Simulation summary

HSE gives orthorhombic TaNi₆Sb (No. 65) a calculated band gap of 0.00 eV.
HSE predicts that La2SbAs (R-3m) has a calculated band gap of 0.00 eV.
LDA gives monoclinic SnCdAsSb (No. 9) (+1% uniaxial strain along [001]) a calculated band gap of 0.00 eV.
r²SCAN predicts that rhombohedral Si₃Ru₂C₂N₃ (No. 160) (at 16 GPa) has a calculated band gap of 0.00 eV.
BEEF-vdW predicts that HgZn2CdSSe3 (Cm) (+0.75% biaxial strain in the (001) plane) has a calculated band gap of 0.29 eV.
HSE gives monoclinic Th₂CeSr₃As₆ (No. 12) a calculated band gap of 0.86 eV.
HSE predicts that trigonal Bi₂CoO₆ (No. 162) (remark: doubtful) has a calculated band gap of 0.36 eV.
N12 gives rhombohedral In₇As₂Bi₅ (No. 160) a calculated band gap of 0.00 eV.